Task: estimate the HSE result for GaGd4S9Sb (space group Aea2).
Answer: unit cell volume (120 atoms) 2707 Å³ and volume per atom 22.56 Å³

Task: estimate the GGA-PBEsol result for Hf4TaTi (space group Amm2).
Answer: unit cell volume 239.4 Å³ and number of formula units Z 2

Q: What does GGA-PBE give for face-centered cubic Ir?
A: The unit cell volume (4 atoms) is 58.15 Å³.

Task: estimate the PET-OMAD-S (machine-learned potential) result for C4PbSi3 (space group P-43m).
Answer: unit cell volume 95.80 Å³, number of atoms in the cell 8 and volume per atom 11.97 Å³

Task: estimate the r²SCAN result for NH4GaSiO4 (space group Pna21).
Answer: unit cell volume 425.5 Å³ and number of atoms in the cell 44

Task: estimate the r²SCAN result for I4MgRb2 (space group I4/mmm).
Answer: unit cell volume 616.1 Å³ and number of atoms in the cell 14

Task: estimate the r²SCAN result for PtAuPbBi (space group P3m1).
Answer: unit cell volume (4 atoms) 96.80 Å³

Q: What does r²SCAN give for Hf3PdRu2 (space group P4/mmm)?
A: The unit cell volume is 103.8 Å³ and the number of formula units Z is 1.

Task: estimate the r2SCAN+rVV10 result for CaSc2Se4 (space group P2/m).
Answer: unit cell volume 175.4 Å³ and number of formula units Z 1

Q: What does r2SCAN+rVV10 give for CdP2Si (space group Pca21)?
A: The unit cell volume is 672.6 Å³ and the number of formula units Z is 8.

Task: estimate the PET-OMat-S (machine-learned potential) result for rutile HfO2 (space group P42/mnm).
Answer: unit cell volume 76.18 Å³ and number of atoms in the cell 6

Task: estimate the r2SCAN+rVV10 result for AsCoTa4 (space group P4/nbm).
Answer: unit cell volume 189.8 Å³ and number of formula units Z 2

Task: estimate the r2SCAN+D3(BJ)-ATM+SOC result for C2Ga2TaTi3 (space group P3m1).
Answer: unit cell volume (8 atoms) 108.6 Å³ and volume per atom 13.58 Å³

Task: estimate the r2SCAN+U result for Cs13Fe4O17 (space group I4).
Answer: unit cell volume 1586 Å³ and number of formula units Z 2

Task: estimate the LDA result for Mg2Co3Ni3C2 (space group P-4m2).
Answer: unit cell volume 102.7 Å³, number of formula units Z 1 and volume per atom 10.27 Å³

Task: estimate the GFN1-xTB (tight binding) result for GaB5N5P (space group Cm).
Answer: unit cell volume 298.7 Å³, number of formula units Z 2 and volume per atom 12.45 Å³

Q: What does r²SCAN give for B2Rh3Sc (space group P-62m)?
A: The unit cell volume is 75.24 Å³ and the number of atoms in the cell is 6.

Q: What does GGA-PBEsol give for YAlO3 (space group R-3c)?
A: The unit cell volume (hexagonal axes) is 302.7 Å³, the number of atoms in the cell is 30 and the volume per atom is 10.09 Å³.

Q: What does r2SCAN+rVV10 give for BaAg2Hg2O4 (space group P4/nbm)?
A: The unit cell volume is 321.7 Å³ and the number of atoms in the cell is 18.

Q: What does HSE give for AgS2Y (space group I41/amd)?
A: The unit cell volume is 355.4 Å³, the number of atoms in the cell is 16 and the volume per atom is 22.21 Å³.

Task: estimate the r²SCAN result for Ir3Rh (space group Cmmm).
Answer: unit cell volume (Z = 2) 112.6 Å³

Task: estimate the MACE-MPA-0 (machine-learned potential) result for O5RuW (space group I4mm).
Answer: unit cell volume 247.3 Å³ and number of atoms in the cell 14

Task: estimate the r²SCAN result for Ni2ScSn2Zr (space group R3m).
Answer: unit cell volume (hexagonal axes) 345.1 Å³ and number of formula units Z 3

Q: What does r2SCAN+U give for Ga2Mn3O12Si3 (space group Ia-3d)?
A: The unit cell volume (160 atoms) is 1624 Å³.

Task: estimate the OFR2 result for OSc4 (space group Pm-3m).
Answer: unit cell volume 92.86 Å³ and number of atoms in the cell 5

Q: What does r²SCAN give for Ti4Ru (space group R-3m)?
A: The unit cell volume (hexagonal axes, 15 atoms) is 238.9 Å³.

Q: What does HSE06+D3(BJ) give for CdNSe2S (space group P-1)?
A: The unit cell volume is 191.1 Å³ and the number of atoms in the cell is 10.

Q: What does LDA give for MoNbSe6W (space group P3m1)?
A: The unit cell volume is 177.6 Å³ and the number of formula units Z is 1.

Q: What does GGA-PBE give for Ir3W (space group Pm-3m)?
A: The unit cell volume (Z = 1) is 58.90 Å³ and the volume per atom is 14.72 Å³.

Q: What does r2SCAN+rVV10 give for F5In4Li (space group I4/m)?
A: The unit cell volume is 323.2 Å³, the number of atoms in the cell is 20 and the volume per atom is 16.16 Å³.

Task: estimate the GGA-PBE result for tetragonal K2SnBr6 (space group P4/mnc).
Answer: unit cell volume (18 atoms) 639.2 Å³

Task: estimate the LDA result for zincblende AsGa.
Answer: unit cell volume 177.7 Å³ and number of formula units Z 4